Simulation summary

tetragonal KInSe₂ (I4/mcm) by PET-OMAD-S (machine-learned potential) => elastic constant C44 8.98 GPa, Poisson's ratio (Hill average) 0.259, longitudinal speed of sound in a polycrystal 2.862 km/s, transverse speed of sound in a polycrystal 1.632 km/s, elastic Debye temperature 178.6 K
cubic LiCu₂Ge (Fm-3m) by DFT-PBEsol => elastic constant C44 89.83 GPa, Poisson's ratio (Hill average) 0.308
RbO3Cl (R3m) by SevenNet-0 (machine-learned potential) => elastic constant C44 7.30 GPa, Poisson's ratio (Hill average) 0.295, longitudinal speed of sound in a polycrystal 2.992 km/s, transverse speed of sound in a polycrystal 1.613 km/s, elastic Debye temperature 199.1 K
rhombohedral ordered LiTa₀.₅Nb₀.₅Se₃ (R3) by SevenNet-l3i5 (machine-learned potential) => elastic constant C44 7.03 GPa